Calculated properties

At the r²SCAN+rVV10 level, the (01-12) surface of MgMnIn4Se8 in R3m (ending in MnInSe2 over 2 Se) shows a work function of 5.87 eV.
According to DFT-r2SCAN, trigonal NpTlNaF6 in P-31c has an energy above hull of 64 meV/atom, a cohesive energy of 4.71 eV/atom, a density of 5.33 g/cm³ and a formation energy with spin-orbit coupling of -3.270 eV/atom.
At the r²SCAN+U+rVV10 level, K3Mn2I2Cl5 in I4/mmm shows a hole mass (in the ab plane) of 4.3 m_e and a hole mass (along c) of 2.3 m_e.
At the r²SCAN+U level, trigonal FeCu2F9 in P-3m1 shows an energy above hull of 32 meV/atom and a density of 3.67 g/cm³.
At the DFT-HSE06 level, a random mixed crystal of CdSe1−xSx (x = 0.629) in F-43m shows a calculated band gap with spin-orbit coupling of 1.81 eV and a calculated gap bowing of 0.19 eV.
According to HSE06+SOC, n-type carriers in maximum microcline (AlKSi3O8) has a Seebeck coefficient at 300 K (doping 1e+18 per cm³) of -405 μV/K, a Seebeck coefficient at 300 K (doping 1e+19 per cm³) of -214 μV/K and a Seebeck coefficient at 300 K (doping 1e+20 per cm³) of -69 μV/K.
According to DFT-r2SCAN, CaO (-0.8% [110] uniaxial strain) has an energy relative to the unstrained cell of 0.549 meV/atom and a uniaxial stress, positive in tension of -1.604 GPa.
At the DFT-r2SCAN level, delta-ULu6O12 shows a rms displacement along one axis at 0 K (Lu) of 0.030 Å, a rms displacement along one axis at 0 K (U) of 0.024 Å and a rms displacement along one axis at 0 K (O) of 0.056 Å.
At the DFT-r2SCAN level, orthorhombic Al4NiHf in Cmcm shows a mean interband ε2 from 800 to 2500 nm of 44.
At the DFT-r2SCAN level, tetragonal Zn2IrMg in I4/mmm shows an elastic constant (C11) of 165 GPa, an elastic constant (C12) of 117 GPa, an elastic constant (C13) of 123 GPa, an elastic constant (C33) of 184 GPa, an elastic constant (C44) of 87.4 GPa and an elastic constant (C66) of 91.8 GPa.
At the DFT-r2SCAN level, tetragonal Pd2GdO4 in I41/a shows a mean field temperature of 6.8 K, a Curie Weiss temperature of -6.2 K, a magnon bandwidth of 0.51 meV and a fastest magnon speed of 0.19 km/s.
According to HSE06+SOC, orthorhombic GeSb2Te4 in Pbam has a undoped Seebeck coefficient (c, 300 K) of 139 μV/K, a undoped Seebeck coefficient (c, 600 K) of 33 μV/K and a undoped Seebeck coefficient (c, 900 K) of -21 μV/K.
At the DFT-r2SCAN level, tetragonal Mg2Sc3Y in P4/mmm shows a states at the Fermi level of 1.04 per eV per atom.
According to r²SCAN+U, monoclinic Ca10CoCr9O40 in C2 has a volume of 13.7 Å³ per atom.
At the DFT-r2SCAN level, LaNb3O9 in C2 (remark: signs depend on the cell's orientation) shows a second-harmonic coefficient (d22) of -15.2 pm/V, a second-harmonic coefficient (d23) of -6.26 pm/V, a second-harmonic coefficient (d16) of -4.61 pm/V and a second-harmonic coefficient (d14) of -0.61 pm/V.
At the DFT-r2SCAN level, trigonal SrSnAs2O8 in P-3 shows a field gradient Vzz (As) of -7.86 ×10²¹ V/m², a field gradient's asymmetry (As) of 0.00, a quadrupole coupling size (As) of 59.1 MHz and a highest NQR line (As) of 29.6 MHz.
According to r²SCAN+U, monoclinic Ni3P2O8 in P21/c has a magnetic moment of 0.00 μB per atom.
According to PET-OMat-S (machine-learned potential), Pd3Ni3Ag2AuIn6 in R3 has a volume of 18.7 Å³ per atom.
According to r²SCAN with HSE06 band edges, the point defect V_Rb in RTP (RbTiO5P) (Wyckoff site 4a, x = 0.11, y = 0.19, z = 0) (remark: further charges may be stable) has a transition level above valence band (+1/-1) of 1.15 eV and a transition level below conduction band (+1/-1) of 3.64 eV.
At the r²SCAN+rVV10 level, Ruddlesden–Popper SnCs2I2Cl2 in I4/mmm shows a mean Bader basin volume (Cs) of 40.1 Å³, a mean Bader basin volume (Sn) of 22.1 Å³, a mean Bader basin volume (I) of 59.0 Å³ and a mean Bader basin volume (Cl) of 32.1 Å³.
At the HISS level, monoclinic VSeBr in P21/m shows a magnetic moment of 0.67 μB per atom.
According to DFT-r2SCAN, a tetragonal NiPdPt3Fe5(110) slab in P4mm (7.5 Å thick layer) has a surface energy of 2.21 J/m².
At the DFT-r2SCAN level, tetragonal BiZnCa2N in P4/mmm shows a mean Bader basin volume (Ca) of 13.4 Å³, a mean Bader basin volume (Zn) of 16.3 Å³, a mean Bader basin volume (Bi) of 43.2 Å³ and a mean Bader basin volume (N) of 16.6 Å³.
At the DFT-r2SCAN level, Co9Ge4B2 in I-42m shows a volume of 10.7 Å³ per atom.
At the DFT-r2SCAN level, monoclinic RuBa2OF6 in Cc shows a distance to the next valence band of 0.00 eV.
At the r²SCAN+SOC level, triclinic AgPbBF6 in P1 shows a valence spin splitting of 18 meV and a conduction spin splitting of 330 meV.
According to r²SCAN+rVV10, monoclinic ThCaCs2Te4 in P2/m (T = 300 K) has a frequency below which heat is carried in 100 nm grains (50%) of 37 cm-1 and a frequency below which heat is carried in 100 nm grains (90%) of 77 cm-1.
According to DFT-r2SCAN, RaLa2PdO5 in P4/mbm has a mean Bader charge (Ra) of 1.58 e, a mean Bader charge (La) of 2.08 e, a mean Bader charge (Pd) of 0.72 e and a mean Bader charge (O) of -1.29 e.
At the DFT-r2SCAN level, monoclinic Ir2Ca8Sr in C2/m shows a states at Fermi level with spin-orbit coupling of 0.67 per eV per atom.
At the r²SCAN+U level, monoclinic Ni2CeF8 in C2/m shows a largest spin moment within a sphere of 1.77 μB.
At the r²SCAN+U level, tetragonal W2CsO6 in I41/amd shows a resistivity times mean free path along worst axis of 993 ×10⁻¹⁶ Ω m² and a spin polarisation of current of 100 %.
At the r²SCAN+rVV10 with HSE06 band edges level, the point defect V_Hg in monoclinic HgCu2SiTe3S in Cm (Δμ at the growth limit of lowest defect ΔH_f) shows a formation energy with Fermi level at valence band top (charge 0) of 1.30 eV, a formation energy with Fermi level at valence band top (charge -1) of 1.32 eV and a formation energy with Fermi level at valence band top (charge -2) of 1.40 eV.